First-principles data

compound, symmetry, case, theory, remark, result, experiment
Ag6Cu3F14, #1, -, r2SCAN+U, -, energy of formation -1.46 eV/atom, -
amorphous 73SnO2-27ZnO (mol%), -, -, r2SCAN+rVV10, a learned potential made the glass, density 6.40 g/cm³, -
InZnZr, #38, -, r²SCAN, -, reflectance (450 nm) 47 %; reflectance (550 nm) 47 %; reflectance (633 nm) 46 %; reflectance (650 nm) 47 %, -
WZ AsGa (10-10) surface, -, "AsGa-terminated, with AsGa beneath", r²SCAN, -, surface energy 0.61 J/m2, "AsGa (zinc-blende, F-43m): surface energy 0.86 J/m² ((110) face)"
Hg4MgO5, #87, -, SevenNet-l3i5 (machine-learned potential), -, energy of formation -0.63 eV/atom, -
PrIrP, I41md, "(001) surface, ending in P over Ir and, on the other side, ending in Pr over Ir", r²SCAN, -, mean surface energy 1.69 J/m²; mean tensile surface stress averaged over directions 0.1 N/m, -
Ta2SnSi3C6, P1, on the lattice of Ge2SnSi3C6, HSEsol, -, calculated band gap 0.00 eV, -
AgGaHf, #187, -, PBEsol, -, lowest optical phonon at the zone centre (negative if imaginary) 82.99 cm⁻¹, -
CsHO4Se, #14, -, r²SCAN, -, quadrupole coupling size (H) 0.166 MHz; highest NQR line (H) 0.131 MHz; field gradient Vzz (Se) 10.7 ×10²¹ V/m²; field gradient's asymmetry (Se) 0.33, -
AlBBaO4, #66, -, r²SCAN, -, net moment 0.00 μB/atom, -
CoFe2Mn, #139, -, r²SCAN, -, bulk modulus 151 GPa, -
O4Sn3Sr, #190, -, GW (G0W0 from r2SCAN), -, calculated band gap 2.92 eV, -
KC3O5N4H, #2, -, r²SCAN, -, elastic constant (C44) 6.7 GPa; elastic constant (C55) 10.0 GPa; elastic constant (C66) 9.6 GPa; elastic constant (C14) -1.6 GPa; elastic constant (C15) -4.4 GPa; elastic constant (C16) 0.9 GPa, -
W2MoS6, P3m1, -, r2SCAN+rVV10, -, field gradient Vzz (Mo) -7.72 ×10²¹ V/m²; field gradient's asymmetry (Mo) 0.00; quadrupole coupling size (Mo) 4.11 MHz; highest NQR line (Mo) 1.23 MHz, -
amorphous 53.8Al2O3-46.2SrO (mol%), -, -, r2SCAN+rVV10, a learned potential made the glass, electronic dielectric constant 2.83; static dielectric constant 9.87, -
Co3Se2Sn2, #166, -, r²SCAN, -, mean Bader charge (Co) 0.02 e; mean Bader charge (Sn) 0.58 e; mean Bader charge (Se) -0.62 e, -
AuInSc, #189, -, r2SCAN+SOC, -, density of states within about 0.4 eV of the Fermi level 0.351 states/eV per atom, -
Mg2OSe, #59, "Mg vacancy, site 2a at 0.25 0.25 0.17", HSE06, further charges may be stable, transition level above valence band (-1/-2) 0.51 eV; transition level below conduction band (-1/-2) 3.06 eV, -
Pd6SnTe2, #107, -, r²SCAN, -, field gradient Vzz (Sn) -3.33 ×10²¹ V/m²; field gradient's asymmetry (Sn) 0.00, -
CsAgHfTe3, P21/m, Hf on Ag's site, r2SCAN+rVV10 with HSE06 band edges, -, transition level above valence band (+2/+1) 0.17 eV; transition level below conduction band (+2/+1) 0.60 eV; transition level above valence band (+1/0) 0.68 eV; transition level below conduction band (+1/0) 0.09 eV, -
AgPrSn, #186, -, r²SCAN, "metallic, and in good metals electrons carry most of the heat", bulk over shear modulus 1.73; longitudinal sound speed 4.01 km/s; transverse sound speed 2.29 km/s; mean sound speed 2.54 km/s; Debye temperature 256 K; minimum lattice thermal conductivity 0.55 W/(m K), -
CuS8Sc5, #216, -, HSE06, -, electronic permittivity 6.29; refractive index 2.51; birefringence 0.000; reflectance below the gap 0.185; electronic polarisability 45.0 Å³ per formula unit, -
MgTiRhIn, F-43m, -, mTASK, doubtful, hole mass (harmonic mean over directions) 0.790 m_e, -
Cr2NiO7, #63, temperature: 300, Boltzmann equation in r2SCAN+U, -, "mean width of the phonons, as a share of their frequency, at 300 K by the Boltzmann equation in r2SCAN+U 6.65 %; share of the lattice thermal conductivity that is tunnelling between modes at 300 K by the Boltzmann equation in r2SCAN+U 27.70 %", -
Br2O3Rb8, #186, -, r2SCAN+rVV10, -, mean Bader basin volume (Rb) 30.4 Å³; mean Bader basin volume (O) 22.9 Å³; mean Bader basin volume (Br) 50.0 Å³, -
F6MgSn2, #14, tin-119 Mössbauer spectra, r²SCAN, -, isomer shift against CaSnO3 or SnO2 (Sn) 3.36 mm/s; quadrupole splitting (Sn) 1.97 mm/s; field gradient Vzz (Sn) -23.7 ×10²¹ V/m²; field gradient's asymmetry (Sn) 0.08, -
Ga9In2Sn, #123, -, r²SCAN, -, "electrons per atom (filled shells, In 5s) 1.1; band centre from the Fermi level (filled shells, In 5s) -4.84 eV; electrons per atom (filled shells, In 5p) 1.7; band centre from the Fermi level (filled shells, In 5p) -4.61 eV; electrons per atom (filled shells, Ga 4s) 1.3; band centre from the Fermi level (filled shells, Ga 4s) -5.01 eV", -
AlCY, #63, -, r2SCAN+SOC, "The undoped crystal's own electrons and holes change the coefficient by 10 μV/K or more up to 10²¹ per cm³ at 300 K, up to 10²¹ at 600 K and up to 10²¹ at 900 K, and the second set's often at heavier doping and lower temperature too. Those values, of which some even have their sign reversed, hang on the overlap, and on giving electrons and holes the same relaxation time. r2SCAN can close a real gap. HSE06 gives these bands no gap", undoped Seebeck coefficient (300 K) -9 μV/K; undoped Seebeck coefficient (600 K) -15 μV/K; undoped Seebeck coefficient (900 K) -17 μV/K, -
ZnNpF6·3H2O, #15, -, r2SCAN+U, -, "electrons per atom (filled shells, Zn 3d) 10; band centre from the valence band top (filled shells, Zn 3d) -3.74 eV; electrons per atom (filled shells, Np 6d) 1.2; band centre from the valence band top (filled shells, Np 6d) -4.39 eV; electrons per atom (filled shells, Np 5f) 3.5; band centre from the valence band top (filled shells, Np 5f) -0.77 eV", -
Sc3Pt4In4, Immm, -, r²SCAN, -, interband ε2 (0.5 eV) 62; interband ε2 (0.75 eV) 60; interband ε2 (1 eV) 49; interband ε2 (1.25 eV) 36; interband ε2 (1.5 eV) 31; interband ε2 (2 eV) 18, -
GeScTi, #189, -, r²SCAN, -, calculated band gap 0.00 eV, -
P2S6SbTl, #4, -, GLLB-SC, -, mean electron mass 1.43 m_e, -